- stannite-type Cu2CdGeTe4(1 1 0) slab: r²SCAN H2 adsorption energy ΔE_ads in the molecular state from r2SCAN -0.19 eV
- ordered Bi2Se0.5S2.5(2 0 1) slab (space group C2/m, No. 12): r²SCAN H2 adsorption energy ΔE_ads in the molecular state from r2SCAN -0.07 eV